| compound | symmetry | method | average volume per atom [A^3/atom] |
|---|---|---|---|
| tetragonal HgGaAlTe4 | I-4 | r2SCAN+rVV10 | 32.0 |
| orthorhombic Ce2U2B3C5 | Pmm2 | DFT (PBEsol) | 11.9 |